Computed values

Ca1 H2 O4 Sr1 (P21/m); DFT-r2SCAN; magnetic moment 0.00 μB per formula unit
N2 O3 Ti4 (C2/m); DFT-r2SCAN; net moment per formula unit 0.00 μB
Bi1 Y2 (I4/mmm); DFT-r2SCAN; net moment 1.25 μB per formula unit
ilmenite MgSnO3; r2SCANh; net moment 0.00 μB/formula unit
Mn9 O17 Y4 (P1); PBE+U (remark: another spin order may be lower); net magnetic moment 5.01 μB per formula unit
Ag2 Pb1 Se2 Te1 (Cmc21); HSE06+D3; magnetic moment 0.00 μB per formula unit
Gd1 Pt1 Sn1 (P-62m); DFT-PBE; magnetic moment 0.00 μB per formula unit
BaLaGaTaN3 (Cmcm); DFT-r2SCAN; magnetic moment per formula unit 0.00 μB